Computed values

- CoHf4Zn3 (P4/mmm): r²SCAN minimum hafnium–cobalt bond distance d_min 2.77 angstrom, minimum hafnium–zinc bond distance d_min 2.84 angstrom
- Cs2I6LiNp (R-3m): r2SCAN+U Np local moment 3.85 μ_B
- AlAs(110)/Ba interface: r²SCAN interface energy per unit area -1.46 J/m^2
- CuPd3Y3 (Imm2): r²SCAN density of states at the Fermi energy 0.47 per eV per atom
- Cu4IrNi4 (I4/mmm): r²SCAN μ_0M 0.28 T, spin polarization at the Fermi level -50 %
- PuPt2In7 (I4/mmm): r²SCAN average QTAIM atomic volume of Pu 24.0 Å^3, average QTAIM atomic volume of Pt 25.5 Å^3, average QTAIM atomic volume of In 23.0 Å^3
- P63/mmc Ti(10-10) on I-42d AgAlTe2(110): r2SCAN+rVV10 with HSE06 band edges (remark: this method failed a lab check: a barrier's change between two metals on one substrate) n-type SBH 0.93 eV, p-type SBH 1.03 eV
- InP3Si (Pnma), H interstitial (H(i)): DD-RSH-CAM (+/−) transition level above the valence band 0.33 eV, (+/−) transition level below the conduction band 0.13 eV
- La2MgIr4P3 (P-4m2): r²SCAN real part of the dielectric constant at a wavelength of 633 nm 11, ε_2 at 633 nm 15
- FeO6SbZn2 (R3): r2SCAN+U rms vibrational amplitude of zinc in the c direction at 298 K 0.097 angstrom, u_rms of Zn perpendicular to c at 298 K 0.073 angstrom, rms vibrational amplitude of iron in the c direction at 298 K 0.068 angstrom, u_rms of Fe perpendicular to c at 298 K 0.063 angstrom, rms vibrational amplitude of antimony in the c direction at 298 K 0.057 angstrom, u_rms of Sb perpendicular to c at 298 K 0.053 angstrom
- Pd4SbTe (Cmc2_1): r²SCAN minimum palladium–antimony bond distance d_min 2.63 angstrom, minimum palladium–tellurium bond distance d_min 2.66 angstrom
- CuGaHg2S4 (Fmm2): r²SCAN energy per atom referenced to the I-4 atomic arrangement 16.62 meV per atom
- CuO4Rh2 (I4_1/amd): r²SCAN ratio of bulk modulus to shear modulus 3.79, longitudinal acoustic velocity 5.72 km/s, shear wave velocity 2.53 km/s, Debye sound velocity v_D 2.85 km/s, Debye characteristic temperature 384 K, minimal lattice thermal conductivity (k_min) 1.2 W/mK
- SnHgS2 (P-1), (100) surface, 3.7 Å film: GGA-PBEsol calculated band-gap energy 0.00 eV
- AgK2Se4Ta (Fddd): r2SCAN+rVV10 volume per atom 29.8 Å³/atom
- Co4P4S3Se (R3): r2SCAN+rVV10 volume per atom 13.4 Å³/atom